DFT results

1. tetragonal Sr2Pb2EuCu3O8 (space group P4/mmm): r2SCAN volume 14.4 Å³/atom
2. trigonal Ti3SO5 (space group P31m): r2SCAN+D3(BJ) formation energy -2.89 eV/atom
3. Zr2AlN MAX phase: r2SCAN shear modulus 104 GPa, Young's modulus 254 GPa, Poisson ratio 0.22, density 5.65 g/cm³, hydrostatic bulk modulus 151 GPa, universal anisotropy index 0.06
4. PtAuAg2 (space group P-6m2): MACE-MPA-0 (machine-learned potential) volume 17.1 Å³/atom
5. Mg2Ga4Sn (space group I4/mmm), (111) surface: r2SCAN work function 4.13 eV
6. rhombohedral CuFe3Cr8S16 (space group R3m): r2SCAN mean Bader basin volume (Cu) 13.9 Å³, mean Bader basin volume (Fe) 12.8 Å³, mean Bader basin volume (Cr) 9.6 Å³, mean Bader basin volume (S) 22.6 Å³
7. TiO2 (110) [P4_2/mnm]/BP (110) stack: r2SCAN+rVV10 work of separation 0.79 J/m², shortest distance across 1.46 Å, interface dipole 0.03 eV
8. CaZnNiF6 (space group P42nm), at 300 K: r2SCAN+U lattice thermal conductivity within one 100 nm grain (a) 3.2 W/(m K), lattice thermal conductivity within one 100 nm grain (b) 3.2 W/(m K), lattice thermal conductivity within one 100 nm grain (c) 3.9 W/(m K)
9. orthorhombic Y2MnS4 (space group Cmc2_1): HSE06 calculated band gap 2.10 eV
10. trigonal InTeBr (space group P3m1): r2SCAN+rVV10 formation energy -0.65 eV/atom
11. tetragonal Ba2Cu3ScO6 (space group P4/mmm): r2SCAN electron density of states mass 2.6 m_e, effective density of conduction states at 300 K 1e+20 per cm³, distance to the next conduction band of its spin 0.00 eV, hole mass 3.2 m_e, hole density of states mass 8.8 m_e, effective density of valence states at 300 K 6.6e+20 per cm³
12. Fe5O4F8 (space group Cmmm): r2SCAN+U elastic constant (C44) 40.1 GPa, elastic constant (C55) 32.0 GPa, elastic constant (C66) 22.1 GPa
13. CaMn3V4O12 (space group C2/m): r2SCAN+U mean Bader charge (Ca) 1.62 e, mean Bader charge (Mn) 1.74 e, mean Bader charge (V) 2.08 e, mean Bader charge (O) -1.26 e
14. orthorhombic Na2LuMoO4(PO4) (space group Ibca): r2SCAN formation energy -2.69 eV/atom
15. monoclinic CoNb2Se6 (space group C2/m): HSE06 calculated band gap 0.00 eV
16. tetragonal CaCu2O4 (space group I4_1/a), copper self-interstitial (Cu_i): r2SCAN with HSE06 band edges emission width at 300 K (hole capture at charge +1) 0.24 eV
17. Cu2ZnAl (space group P4/mmm): r2SCAN interband ε2 (3 eV) 18, interband ε2 (5 eV) 5.4
18. film of Ru on InP (110): r2SCAN interface energy 0.801 J/m²
19. cubic NaBaFeAmO6 (space group F-43m): HSE06 sizes of the largest moments within atomic spheres (Fe) 3.85 μB, sizes of the largest moments within atomic spheres (Am) 3.68 μB, sizes of the largest moments within atomic spheres (O) 0.12 μB
20. monoclinic Nb2Mo4Zn3C3 (space group C2/c): r2SCAN field gradient Vzz (Nb) 6.81 ×10²¹ V/m², field gradient's asymmetry (Nb) 0.17, quadrupole coupling size (Nb) 52.7 MHz, highest NQR line (Nb) 8.76 MHz
21. Mg3Rh2Au (space group P4/mmm): r2SCAN resistivity times mean free path along worst axis 13.6 ×10⁻¹⁶ Ω m²
22. monoclinic Ba2LaWO6 (space group P2_1/c): r2SCAN+U field gradient Vzz (Ba) -7.02 ×10²¹ V/m², field gradient's asymmetry (Ba) 0.38, quadrupole coupling size (Ba) 40.1 MHz, highest NQR line (Ba) 20.5 MHz, field gradient Vzz (La) 7.56 ×10²¹ V/m², field gradient's asymmetry (La) 0.39
23. K2ZnSi2O6 (space group C2221): r2SCAN energy above hull 0.0 meV/atom, cohesive energy 5.26 eV/atom, density 3.13 g/cm³
24. tetragonal Rh2Pt2Ni3Al7 (space group P4/mmm): HSE06 formation energy -1.00 eV/atom
25. tetragonal TiNi2Cu (space group I4/mmm): r2SCAN absorption of a small sphere in water (400 to 700 nm) 9.4 μm²/μm³, absorption of a small sphere in water (700 to 1350 nm) 3.2 μm²/μm³
26. orthorhombic La3GaO6 (space group Cmc2_1): r2SCAN (remark: signs depend on the cell's orientation) second-harmonic coefficient (d33) -2.16 pm/V, second-harmonic coefficient (d31) 1.56 pm/V, second-harmonic coefficient (d32) 1.01 pm/V
27. triclinic MnInCr2O6 (space group P1): HSE06 calculated least direct gap 2.62 eV
28. hexagonal Gd3Mg3HgGa2 (space group P-62m): r2SCAN electrons per atom (filled shells, Ga 4s) 1.3, band centre from the Fermi level (filled shells, Ga 4s) -6.00 eV, electrons per atom (filled shells, Ga 4p) 2.9, band centre from the Fermi level (filled shells, Ga 4p) -1.43 eV
29. tetragonal Re2IrAl3Ge2 (space group P4mm): r2SCAN formation energy -0.34 eV/atom
30. Li2PbGeO4 (space group I-42m): HSE06 formation energy -1.75 eV/atom
31. orthorhombic CaZnNp2O8 (space group Cmmm): r2SCAN electron effective mass 4.20 m_e
32. rhombohedral Na4Y3MoO8 (space group R-3m): r2SCAN+U Curie Weiss temperature -13 K